DFT results

When UMnB₄ (Pbam) is calculated with DFT (r2SCAN) (remark: the crystal is unstable), the energy release (−ΔE) for reaction with water ice is 2.69 eV per molecule.
We ran DFT (r2SCAN) on U₄P₅S₃ (I4mm) and found that its energy release (−ΔE) for reaction with water ice is 0.88 eV per molecule.
When U₄As₃N₄ (Amm2) is calculated with DFT (r2SCAN), the energy release (−ΔE) for reaction with water ice is 1.06 eV per molecule.
We ran DFT (r2SCAN) on UPt₂B (P6₂22) (remark: the crystal is unstable) and found that its energy release (−ΔE) for reaction with water ice is 2.15 eV per molecule.
When UGeSe (I4/mmm) is calculated with DFT (r2SCAN) (remark: the crystal is unstable), the energy release (−ΔE) for reaction with water ice is 2.82 eV per molecule.